Simulation summary

Compound, Space group, Case, Functional, Result
KWO3, Pm-3m, -, "r2SCAN+rVV10, harmonic, at constant volume", harmonic heat capacity at 298 K by r2SCAN 96.0 J/(mol K)
tetragonal ZrNi2Si2, I4/mmm, applied [100]–[001] shear of +4.5%, PBEsol+DMFT, Sommerfeld constant 6.510 mJ/(mol K²)
orthorhombic Co2Ni3, Immm, -, PBEsol+DMFT, Sommerfeld constant 97.00 mJ/(mol K²)
cubic Pm3Pd20As6, Fm-3m, -, "a learned potential, quasi-harmonic to first order, at constant pressure, on a structure that the potential relaxed and DFT didn't", C_p at 300 K (MLIP) 713 J/(mol K)
ussingite (Na2AlSi3O8(OH)), -, -, r2SCAN, entropy of lattice vibrations at 50 K 16 J/(mol K); entropy of lattice vibrations at 100 K 64 J/(mol K); entropy of lattice vibrations at 200 K 166 J/(mol K); entropy of lattice vibrations at 298 K 254 J/(mol K); entropy of lattice vibrations at 600 K 461 J/(mol K); entropy of lattice vibrations at 1000 K 642 J/(mol K)
cubic NbW2, Fd-3m, -, PBEsol+DMFT, Sommerfeld constant 9.513 mJ/(mol K²)
cubic VFeCoSn, F-43m, -, r2SCAN, E_hull 186 meV atom⁻¹; atomisation energy per atom 4.32 eV per atom; DOS at the Fermi level 0.47 per eV per atom; Sommerfeld constant without mass enhancement 4.40 mJ/(mol K²); ρ 8.76 g/cm^3; E_form (SOC) 0.013 eV per atom
tetragonal Ti2FePdSb2, I-42d, -, r2SCAN, entropy of lattice vibrations at 50 K 12.6 J/(mol K); entropy of lattice vibrations at 100 K 52.2 J/(mol K); entropy of lattice vibrations at 200 K 127.8 J/(mol K); entropy of lattice vibrations at 298 K 181.2 J/(mol K); entropy of lattice vibrations at 600 K 281.4 J/(mol K); entropy of lattice vibrations at 1000 K 357.0 J/(mol K)
infinite-layer SrCuO2, P4/mmm, uniaxial [001] strain of +0.75%, PBEsol+DMFT, Sommerfeld constant 2.816 mJ/(mol K²)
triclinic Ca2AgF6, P-1, -, r2SCAN, C_v(50 K) 34.2 J/(mol K); C_v(100 K) 99.0 J/(mol K); C_v(200 K) 171.9 J/(mol K); C_v(298 K) 198.0 J/(mol K); C_v(600 K) 216.9 J/(mol K); C_v(1000 K) 221.4 J/(mol K)
trigonal FeIr2, P-3m1, -, PBEsol+DMFT, Sommerfeld constant 27.681 mJ/(mol K²)
monoclinic CuAlSn2O6, C2/m, -, "PET-MAD, harmonic, at constant volume, on a structure that the potential relaxed and DFT didn't", MLIP harmonic C_V(298 K) 183 J/(mol K)
Ti2S2SeTe, P3m1, -, PBEsol+DMFT, Sommerfeld constant 5.088 mJ/(mol K²)
L12 PtNi3, Pm-3m, -2% isotropic strain within the (110) plane, PBEsol+DMFT, Sommerfeld constant 37.944 mJ/(mol K²)
tetragonal SrCa14La, P4/mmm, -, r2SCAN, E_hull 21 meV atom⁻¹; atomisation energy per atom 2.16 eV per atom; DOS at the Fermi level 0.98 per eV per atom; Sommerfeld constant without mass enhancement 37.0 mJ/(mol K²); ρ 1.87 g/cm^3
rhombohedral Sr2La3Co4FeO15, R3m, -, r2SCAN+U, E_hull 22 meV atom⁻¹; DOS at the Fermi level 0.08 per eV per atom; Sommerfeld constant without mass enhancement 4.8 mJ/(mol K²); ρ 6.60 g/cm^3